With DFT (PBEsol), we obtain for La3IrGe2(100) (space group Pnma) a surface energy σ of 0.98 J/m².
With DFT (r2SCAN), we obtain for 2H-AgGaO2 an electron–LO-phonon coupling constant αe of 0.766, a stabilisation energy of the electron polaron of 49 meV, an e⁻ polaron eff. mass of 0.41 mₑ and a mean energy of the longitudinal polar phonons of 64 meV.
Calculations on TiBrCl (space group Pmn2_1) with r²SCAN+U+rVV10 yield a heat of formation of -1.67 eV atom⁻¹.
With r²SCAN+SOC, we obtain for holes in BaSrAg2S2F2 (space group P4mm) a peak τ-scaled power factor σS²/τ at room temperature of 15 ×10¹⁰ W/(m K² s), a peak τ-scaled power factor σS²/τ at 600 K of 26 ×10¹⁰ W/(m K² s) and a peak τ-scaled power factor σS²/τ at 900 K of 33 ×10¹⁰ W/(m K² s).
With DFT (r2SCAN), we obtain for SrTe2O7 (space group Imma) a bulk elastic modulus of 107 GPa.
Calculations on positive charge carriers (holes) in Cu2HgO4 (space group I4_1/a) with r²SCAN+SOC (remark: The undoped crystal's own electrons and holes change the coefficient by 10 μV/K or more up to 10²⁰ per cm³ at 600 K and up to 10²¹ at 900 K, and the second set's often at heavier doping and lower temperature too. Those values, of which some even have their sign reversed, hang on the gap, and on giving electrons and holes the same relaxation time. r2SCAN usually makes a gap too narrow. HSE06 gives these bands a gap of 1.58 eV) yield a Seebeck coefficient S at T = 900 K and doping concentration 1e+18 cm⁻³ of -226 μV K⁻¹, a Seebeck coefficient S at T = 900 K and doping concentration 1e+19 cm⁻³ of -212 μV K⁻¹, a Seebeck coefficient S at T = 900 K and doping concentration 1e+20 cm⁻³ of -4 μV K⁻¹ and a Seebeck coefficient S at T = 900 K and doping concentration 1e+21 cm⁻³ of 247 μV K⁻¹.
With r²SCAN+rVV10 and r²SCAN, we obtain for BaLa2Ge2S8 (space group Cc) a band center of the strongest IR absorption of 232 cm^-1, an intensity of the strongest infrared line of 405 km/mol, a total IR intensity of 4173 km/mol and a frequency of the highest polar LO mode of 425 cm^-1.
Calculations on Ta2NbO7F (space group Cmmm) with DFT (r2SCAN) yield a r2SCAN band gap before spin-orbit correction of 2.28 eV.
Calculations on TiRhSn (space group P6_3/mmc) (keeping the TiRhGe lattice) with DFT (PBEsol) yield a phonon-limited basal-plane resistivity at room temperature of 30.68 μΩ cm, a phonon-induced electrical resistivity in the c direction at room temperature of 9.593 μΩ cm, an EPC constant λ of 0.465 and an average distance an electron travels between collisions at room temperature of 5.462 nm.
With DFT (r2SCAN), we obtain for Mg6AgIn2 (space group P-62m) an average QTAIM atomic volume of Mg of 8.4 Å^3, an average QTAIM atomic volume of Ag of 47.6 Å^3 and an average QTAIM atomic volume of In of 48.2 Å^3.
Calculations on BiScSnO5 (space group P2_1/c) with r²SCAN+rVV10 yield a V/N of 12.8 A^3/atom.
Calculations on NpZrN2Te (space group P2_1/m) with r²SCAN shifted to the HSE06 gap yield a refractive index extrapolated to infinite wavelength of 3.16, an electronic part of the relative permittivity (εel) of 10.0, a real refractive index (589 nm) of 3.59, a zero-frequency electronic birefringence Δn(0) of 0.254, a birefringence Δn at 589 nm of 0.316 and a threshold energy for direct absorption of 1 per micrometer of 1.67 eV.
With r²SCAN+D3(BJ), we obtain for BBr3 (space group P6_3/m) (pressurized to 8 GPa) a V/N of 21.6 A^3/atom.
With SevenNet-0 (machine-learned potential), we obtain for CoPdSi (space group P4/nmm) a V/N of 12.8 A^3/atom.
With r²SCAN+rVV10, we obtain for Mo(110) on Ca-ended CaZrO3(010) (orthorhombic perovskite structure) an interfacial distance of 2.36 Å.
Calculations on AlSbSe3 (space group Cmc2_1) with r²SCAN and r²SCAN+rVV10 yield a frequency of the highest polar LO mode of 438 cm^-1.
With DFT (r2SCAN), we obtain for Y2Al2Ge2C (space group I4/mmm) a V/N of 18.1 A^3/atom.
Calculations on Ba2AuIn3Sn4 (space group P-4m2) with DFT (r2SCAN) yield a DOS at EF of 0.32 per eV per atom.
With DFT (r2SCAN), we obtain for BiFeOTe2 (space group P1) a stiffness coefficient c45 of 2.3 GPa, a stiffness coefficient c46 of -2.5 GPa and a stiffness coefficient c56 of -0.5 GPa.
With DFT (r2SCAN), we obtain for LaMg6Cu6 (space group Immm) a heat of formation of -0.08 eV atom⁻¹.
With r²SCAN+rVV10, we obtain for orthorhombic BaAg2(011) deposited on orthorhombic MoGe2(001) an ideal work of separation of 1.64 J/m², a minimum distance across the interface d_min of 2.68 Å and a V_CPD of -2.97 eV.
With HSE06+SOC, we obtain for ZnSnAsP (space group R3m) an intrinsic thermopower at room temperature of -588 μV K⁻¹, an intrinsic thermopower at 600 K of -298 μV K⁻¹ and an intrinsic thermopower at 900 K of -218 μV K⁻¹.
Calculations on CaLaMnCrO6 (space group Pc) with r²SCAN+U shifted to the HSE06 gap yield a refractive index extrapolated to infinite wavelength of 2.30, an electronic part of the relative permittivity (εel) of 5.29, a real refractive index (589 nm) of 2.40, a zero-frequency electronic birefringence Δn(0) of 0.009, a birefringence Δn at 589 nm of 0.010 and a threshold energy for direct absorption of 1 per micrometer of 3.50 eV.
With r²SCAN+U, we obtain for Cu6PtO8 (space group Immm) a V/N of 11.5 A^3/atom.
Calculations on CeS3 (space group Cmcm) with r²SCAN+rVV10 yield a m*_DOS,h of 3.5 mₑ, an effective density of states in the valence band at room temperature of 1.6e+20 per cm³ and a splitting of the top two valence bands of 0.28 eV.
With r²SCAN+rVV10, we obtain for FrAuSiS3 (space group C2/m) (temperature: 600 K) a cubic-to-harmonic force ratio in percent at classical thermal displacements of 26, a four-phonon percentage of the total scattering rate of heat-carrying phonons of 26 and a coherence contribution to lattice thermal conductivity in percent of 28.
With r²SCAN+rVV10, we obtain for C10H12Br6N4O (space group Fdd2) a heat of formation of -0.18 eV atom⁻¹.
With r²SCAN+rVV10, we obtain for Ag4PbCl6 (space group Cm) an energy above hull (E_hull) of 67 meV/atom, a cohesive energy of 2.97 eV atom⁻¹, a density of 5.54 g/cm^3 and a formation energy with SOC of -0.790 eV atom⁻¹.
With r²SCAN+U, we obtain for CoAs2O6 (space group P-31m) a V/N of 9.9 A^3/atom.
With DFT (r2SCAN), we obtain for SnSiP3 (space group Pnma) a one-dimensional rms displacement of Sn atoms at 0 K of 0.042 Å, a one-dimensional rms displacement of Si atoms at 0 K of 0.050 Å and a one-dimensional rms displacement of P atoms at 0 K of 0.051 Å.
With DFT (r2SCAN), we obtain for Li2PtO3 (space group C2/m) (at 300 K) an a-axis phonon thermal conductivity κph of 5.1 W/(m·K), a κL along b of 4.9 W/(m·K) and a κ_lat (c axis) of 3.3 W/(m·K).
With r²SCAN with HSE06 band edges, we obtain for Mg on Te's site in Mg3TeO6 (space group R-3) (site 3a at 0 0 0) an ε(3-/4-) − Ev of 4.45 eV and an Ec − ε(3-/4-) of 0.65 eV.